Calculated properties

Nb2WB2 in P4/mbm, no. 127 / r2SCAN / first-neighbor distance r(B–B): 1.90 Å / nearest-neighbour Nb–B distance: 2.44 Å / nearest-neighbour W–B distance: 2.48 Å
Ba6Bi3As in P21/c, no. 14 / r²SCAN+rVV10 / nearest-neighbour Ba–As distance: 3.20 Å / nearest-neighbour Ba–Bi distance: 3.41 Å
YbPdAl2 in Cmcm, no. 63 / r2SCAN / nearest-neighbour Pd–Al distance: 2.56 Å / nearest-neighbour Yb–Pd distance: 2.81 Å
KGaGeS4 in P21, no. 4 / r²SCAN+rVV10 / nearest-neighbour Ge–S distance: 2.20 Å / nearest-neighbour Ga–S distance: 2.22 Å / nearest-neighbour K–S distance: 3.23 Å
Ra3U4O12 in C2/m, no. 12 / r²SCAN+U / nearest-neighbour U–O distance: 2.15 Å / nearest-neighbour Ra–O distance: 2.96 Å
AgFeV2O7 in P-1, no. 2 / r²SCAN+U / nearest-neighbour V–O distance: 1.63 Å / nearest-neighbour Fe–O distance: 1.95 Å / nearest-neighbour Ag–O distance: 2.19 Å
La2Ni4In3 in Cmce, no. 64 / r2SCAN / first-neighbor distance r(Ni–Ni): 2.62 Å / nearest-neighbour La–Ni distance: 2.63 Å / nearest-neighbour Ni–In distance: 2.66 Å
Na2SrInF8 in Pmmm / r2SCAN / nearest-neighbour In–F distance: 2.11 Å / first-neighbor distance r(F–F): 2.31 Å / nearest-neighbour Na–F distance: 2.35 Å / nearest-neighbour Sr–F distance: 2.44 Å
Hf2Fe5B4 in Fmmm, no. 69 / r2SCAN / nearest-neighbour Fe–B distance: 1.96 Å / nearest-neighbour Hf–B distance: 2.61 Å
Tl2BaMoCl8 in P2/m, no. 10 / r²SCAN+U+rVV10 / nearest-neighbour Mo–Cl distance: 2.34 Å / nearest-neighbour Tl–Cl distance: 3.01 Å / nearest-neighbour Ba–Cl distance: 3.09 Å
Sr2BiGaSe5 in Cmc21 / r²SCAN+rVV10 / nearest-neighbour Ga–Se distance: 2.36 Å / nearest-neighbour Bi–Se distance: 2.75 Å / nearest-neighbour Sr–Se distance: 3.11 Å
kutnohorite CaMn(CO3)2 / r²SCAN+U / nearest-neighbour C–O distance: 1.29 Å / nearest-neighbour Mn–O distance: 2.19 Å / nearest-neighbour Ca–O distance: 2.37 Å